First-principles data

compound, symmetry, theory, calculated band gap [eV]
NiK2F6, "Fm-3m, no. 225", r²SCAN+rVV10, 2.49